First-principles data

| Compound | Symmetry | Method | Result |
|---|---|---|---|
| tetragonal NaLiTlSb | P4/nmm, No. 129 | r²SCAN | volume of the unit cell (Z = 2) 195.1 Å³ |
| D023 MnPd3 | - | r²SCAN | volume of the unit cell (16 atoms) 237.8 Å³; volume per atom 14.86 Å³ |
| tetragonal BeSiB2As4 | I-4, No. 82 | r²SCAN | volume of the unit cell 259.0 Å³; number of formula units Z 2 |
| rock-salt cesium hydride | Fm-3m, No. 225 | r2SCAN+D3(BJ) | volume of the unit cell (Z = 4) 251.2 Å³ |
| B2 HfOs | - | rev-vdW-DF2 | volume of the unit cell (Z = 1) 33.79 Å³; volume per atom 16.89 Å³ |
| tetragonal ZnNi4AlP | P4/mmm, No. 123 | r²SCAN | volume of the unit cell 82.00 Å³; number of atoms in the cell 7; volume per atom 11.71 Å³ |
| RbTiBr3 | P63/mmc | PBEsol | volume of the unit cell 286.0 Å³; number of atoms in the cell 10 |
| monoclinic Co4PtSi10 | C2/m, No. 12 | r²SCAN | volume of the unit cell 393.0 Å³; number of atoms in the cell 30 |
| orthorhombic LuSiNO2 | Imma, No. 74 | MACE-MPA-0 (machine-learned potential) | volume of the unit cell 190.6 Å³; number of atoms in the cell 20; volume per atom 9.528 Å³ |
| Rb2PdOSe | Imm2 | LDA | volume of the unit cell (Z = 2) 222.9 Å³ |
| NaBa2Cu2O5 | Immm | r2SCAN+U | volume of the unit cell 304.4 Å³; number of atoms in the cell 20 |
| NaNiZr2F11 | C2/m | PBE | volume of the unit cell 437.1 Å³; number of formula units Z 2; volume per atom 14.57 Å³ |
| rhombohedral Ca3HfP2Se2 | R-3m, No. 166 | r2SCAN+rVV10 | volume of the unit cell (hexagonal axes) 552.5 Å³; number of atoms in the cell 24 |
| hexagonal erbium dialuminide | P6/mmm, No. 191 | r²SCAN | volume of the unit cell 60.73 Å³; number of atoms in the cell 3 |
| monoclinic gallium antimonate | P21/c, No. 14 | r²SCAN | volume of the unit cell (12 atoms) 129.8 Å³; volume per atom 10.82 Å³ |
| monoclinic HfH2Se2 | C2/m, No. 12 | r2SCAN+D3(BJ)-ATM | volume of the unit cell 215.7 Å³; number of atoms in the cell 10 |
| MoPd3Se8 | R-3 | SevenNet-l3i5 (machine-learned potential) | volume of the unit cell (hexagonal axes) 732.5 Å³; number of atoms in the cell 36 |
| rhombohedral MgAl2TiO6 | R3, No. 146 | r2SCAN+U | volume of the unit cell (hexagonal axes) 279.3 Å³; number of formula units Z 3; volume per atom 9.310 Å³ |
| Hf2TaMoS8 | P3m1 | LDA | volume of the unit cell 225.3 Å³; number of atoms in the cell 12 |
| cubic Sr3LaFe4O12 | Im-3m, No. 229 | r2SCAN+U | volume of the unit cell (40 atoms) 463.6 Å³ |
| trigonal Cs3Pu2Br9 | P-3m1, No. 164 | r2SCAN+rVV10 | volume of the unit cell (Z = 1) 532.3 Å³ |
| CaPdGa2Ge | I4mm | vdW-DF3-opt1 | volume of the unit cell 189.0 Å³; number of atoms in the cell 10 |
| orthorhombic lead hexafluorozirconate | Cmme, No. 67 | r2SCAN+rVV10 | volume of the unit cell (Z = 4) 442.6 Å³ |
| TiTa2GeC2 | P63/mmc | r²SCAN | volume of the unit cell 153.4 Å³; number of formula units Z 2; volume per atom 12.78 Å³ |
| CuMnCl3 | R-3 | r2SCAN+U+rVV10 | volume of the unit cell (hexagonal axes) 625.5 Å³; number of atoms in the cell 30 |
| monoclinic manganese(III) oxide | C2/c, No. 15 | r2SCAN+U | volume of the unit cell (20 atoms) 283.2 Å³ |
| Na3PaI2Cl6 | C2/m | r2SCAN+rVV10 | volume of the unit cell (24 atoms) 745.7 Å³; volume per atom 31.07 Å³ |
| rhombohedral HfTi2Mo2N5 | R-3m, No. 166 | HSE06 | volume of the unit cell (hexagonal axes, 30 atoms) 299.6 Å³; volume per atom 9.986 Å³ |
| trigonal Sc2PBr2 | P-3m1, No. 164 | r2SCAN+rVV10 | volume of the unit cell 116.2 Å³; number of atoms in the cell 5; volume per atom 23.24 Å³ |
| Mg3PN | Pnma | r²SCAN | volume of the unit cell (Z = 4) 288.4 Å³ |
| orthorhombic GaAl2P2As | Imm2, No. 44 | CHGNet 0.3.0+D3(BJ) (machine-learned potential) | volume of the unit cell (Z = 2) 250.4 Å³ |
| SrCaSc2O5 | C2/m | PBE | volume of the unit cell 474.1 Å³; number of atoms in the cell 36; volume per atom 13.17 Å³ |